formula & space group & method & K0 [GPa] \\
\hline
Al2Ag3Ni2Nb & P3m1 & PET-OMat-S (machine-learned potential) & 122 \\